r2SCAN+rVV10 gives the uranium hafnium antimonide U₃HfSb₅ (P6₃/mcm) a mean Bader atomic volume of uranium of 22.7 Å3, a mean Bader atomic volume of hafnium of 16.0 Å3 and a mean Bader atomic volume of antimony of 29.7 Å3.
DFT (r2SCAN) gives Ca₅Ge₃F (I4/mcm) a mean Bader atomic volume of calcium of 15.1 Å3, a mean Bader atomic volume of germanium of 42.0 Å3 and a mean Bader atomic volume of fluorine of 14.7 Å3.
SevenNet-l3i5 (machine-learned potential) gives the Nb-V-Rh compound Nb₄VRh₅ (P4/mmm) a heat of formation of -0.4 eV/atom.
DFT (r2SCAN) gives the Y-Rh-Ga compound YRhGa₃ (Pm3̄m) a main component V_zz of the EFG tensor at Y of 7.55 ×10²¹ V/m², a quadrupole asymmetry parameter for yttrium of 0.00, a main component V_zz of the EFG tensor at Rh of 6.20 ×10²¹ V/m² and a quadrupole asymmetry parameter for rhodium of 0.00.